Simulation summary

With r2SCAN+rVV10 and r2SCAN, we obtain for MgHgSe2 in Pmn21, orthorhombic a largest longitudinal e of 0.34 C/m², a largest longitudinal d of 8.7 pC/N, a largest shear d of 19.2 pC/N, a size of hydrostatic d of 1.0 pC/N, a largest longitudinal g of 73.5 mV m/N and a largest thickness coupling k2 of 1.3 %.

Calculations on Ru3Cu2Al5 in P4/mmm, tetragonal with DFT-r2SCAN yield a density of 7.123 g/cm³, a mean distance to the nearest neighbour of 2.552 Å, a lattice constant a of 2.998 Å, a lattice constant c of 14.66 Å and a mean distance from the Cu site to its 14 nearest neighbours of 2.753 Å.

With PBEsol+DMFT, we obtain for a (1 1 0) slab of Ta3WMo2 in P4/mmm, tetragonal (film 4.5 angstroms in thickness) a largest lasting moment of a d shell in the paramagnet of 0.170 μB, a largest instantaneous moment of a d shell of 1.782 μB and a mass enhancement of the quasiparticles of 1.072.

Calculations on CaLaN in P3m1, trigonal with r2SCAN+rVV10 yield a nearest neighbours (La–N) of 2.46 Å and a nearest neighbours (Ca–N) of 2.55 Å.

With DFT (LDA), we obtain for Ta2GaSe2 in R-3m, rhombohedral (+0.75% isotropic strain within the (0001) plane) a density of states within about 0.2 eV of the Fermi level of 0.448 states/eV per atom.

With DFT-r2SCAN, we obtain for La3Pd2Zn2Si4 in Immm, orthorhombic a resistivity times mean free path along worst axis of 49.7 ×10⁻¹⁶ Ω m².

With evGW0@r2SCAN, we obtain for CaGe3S4 in Pm a theoretical band gap of 1.05 eV.

With DFT-r2SCAN, we obtain for CaLaRh2As2 in Imm2 a wavelength (dip in reflectance) of 700 nm and a reflectance (dip in reflectance) of 50 %.

With rev-vdW-DF2, we obtain for TaSn2PtS8 in P3m1, trigonal a density of states within about 0.4 eV of the Fermi level of 0.190 states/eV per atom.

With r2SCAN+U, we obtain for MnNbO3 in P-1, triclinic (remark: without LO-TO splitting) a highest zone-center phonon frequency of 686 cm⁻¹.

Calculations on AgZrTa in Cmme, orthorhombic with DFT-r2SCAN (remark: without LO-TO splitting) yield a highest zone-center phonon frequency of 174 cm⁻¹.

Calculations on ZrPtCu4 in F-43m with DFT-r2SCAN yield a phonon energy below which half of the resistivity at 77 K lies of 13 meV.

With DFT-r2SCAN, we obtain for Ti6Nb2Al in C2/m, monoclinic (remark: metallic, and in good metals electrons carry most of the heat) a bulk over shear modulus of 3.61, a longitudinal sound speed of 5.71 km/s, a transverse sound speed of 2.57 km/s, a mean sound speed of 2.90 km/s, a Debye temperature of 334 K and a minimum lattice thermal conductivity of 0.91 W/(m K).

With r2SCAN+rVV10, we obtain for TlPbNpBr6 in Cc, monoclinic a hole mass (along a) of 25 m_e.

With r2SCAN+U, we obtain for PbFePuO5 in C2/c, monoclinic a mean Bader charge (Pb) of 1.47 e, a mean Bader charge (Fe) of 1.83 e, a mean Bader charge (Pu) of 2.64 e and a mean Bader charge (O) of -1.19 e.

Calculations on Cu3Au-type CrPt3 with DFT-PBEsol yield a resistivity at 300 K (a) of 23 μΩ cm and a resistivity at 300 K (c) of 65 μΩ cm.

With DFT-r2SCAN, we obtain for amorphous 40PbO·60TeO2 (remark: a learned potential made the glass) a static dielectric constant of 21.906.

With DFT-r2SCAN, we obtain for IrCuZnGa in F-43m, cubic a colour CIELAB (L*) of 77, a colour CIELAB (a*) of 5, a colour CIELAB (b*) of 8 and a colour CIELAB (C*) of 10.

Calculations on BaSrMo2O6 in Fm-3m, cubic (u: 4.1, j: 0.1, double counting: following, bands: pbesol, kelvin: 600) with PBEsol+DMFT at 600 K with U = 4.1 eV and J = 0.1 eV, paramagnetic yield a paramagnet's gap by DMFT of 0.0 eV, a mass enhancement by DMFT of 1.32, an electronic heat capacity coefficient γ by DMFT, per formula unit of 13.2 mJ/(mol K²), a paramagnet's largest lasting local moment along one axis by DMFT of 0.24 μB and a largest instantaneous local moment along one axis by DMFT of 1.57 μB.

Calculations on Ge substituting for V in MgCuVO4 in Cmcm (1 in 6) with DFT-PBEsol yield a theoretical widest gap near the Fermi level of 1.242 eV and a theoretical gap between filled and empty levels of 0.000 eV.

Calculations on Ga2Se5 in I4/m, tetragonal with r2SCAN+rVV10 yield a shear modulus of 26.9 GPa, a Young's modulus of 62.3 GPa, a Poisson ratio of 0.16, a density of 5.21 g/cm³, a hydrostatic bulk modulus of 28.4 GPa and a universal anisotropy index of 0.43.

Calculations on NbVO4 in C2/m with r2SCAN+U yield a free path beyond which half of the heat is carried at 300 K by the Boltzmann equation in r2SCAN+U of 39.9 nm and a share of the heat-carrying phonons' scattering that is by four-phonon collisions at 300 K by the Boltzmann equation in r2SCAN+U of 5.4 %.

Calculations on Ni3Ge in I4/mmm with DFT-r2SCAN yield a mean Bader basin volume (Ni) of 10.5 Å³ and a mean Bader basin volume (Ge) of 12.5 Å³.

Calculations on AgNbO(SeO3)2 in Cmcm, orthorhombic with DFT-HSE06 yield an electronic permittivity of 4.30, a refractive index of 2.07, a birefringence of 0.293, a reflectance below the gap of 0.122 and an electronic polarisability of 18.9 Å³ per formula unit.

With DFT-r2SCAN, we obtain for LaPtSi2 in Cmcm a mean phonon frequency (La) of 116 cm-1, a mean phonon frequency (Pt) of 117 cm-1 and a mean phonon frequency (Si) of 272 cm-1.

Calculations on Sc2RuAl3 in P63/mmc with DFT-r2SCAN yield a quadrupole coupling size (Ru) of 15.6 MHz, a highest NQR line (Ru) of 4.69 MHz, a field gradient Vzz (Al) of -2.09 ×10²¹ V/m², a field gradient's asymmetry (Al) of 0.57, a quadrupole coupling size (Al) of 7.39 MHz and a highest NQR line (Al) of 2.10 MHz.

With DFT-r2SCAN, we obtain for Ag2ZnAl2 in C2/c, monoclinic (remark: metallic, and in good metals electrons carry most of the heat) a bulk over shear modulus of 2.65, a longitudinal sound speed of 4.56 km/s, a transverse sound speed of 2.29 km/s, a mean sound speed of 2.57 km/s, a Debye temperature of 303 K and a minimum lattice thermal conductivity of 0.80 W/(m K).

Calculations on Sr3Ag2In4 in C2/m, monoclinic with DFT-r2SCAN yield a plasma energy of 3.3 eV, a root mean square Fermi speed of 0.52 ×10⁶ m/s, a coupling weighted logarithmic mean phonon energy of 9.0 meV, a coupling weighted root mean square phonon energy of 11 meV, a lambda times mean square phonon energy of 39 meV² and a phonon energy below which half of lambda lies of 9.3 meV.

With PBEsol+DMFT, we obtain for cubic trivanadium silicide (under uniaxial strain of -3% in the [110] direction) a theoretical band gap of 0.00 eV. Experimentally, unstrained V3Si (Pm-3n) has a band gap of 0 eV (a metal, no gap).

Calculations on Li6ZnO4 in P42/nmc, tetragonal with DFT-r2SCAN yield an electron mass (in the ab plane) of 0.61 m_e and an electron mass (along c) of 0.64 m_e.

With r2SCAN+rVV10, we obtain for Sr3AsN in Imma, orthorhombic a mean electron effective mass of 0.42 electron masses.

With r2SCAN with HSE06 band edges, we obtain for Cl on the O site (Cl(O)) in orthorhombic yttrium tungstate (Wyckoff position 8d at (0.16, 0.14, 0.21)) a transition level above valence band (+1/0) of 4.16 eV, a transition level below conduction band (+1/0) of 1.99 eV, a transition level above valence band (0/-1) of 5.25 eV and a transition level below conduction band (0/-1) of 0.90 eV.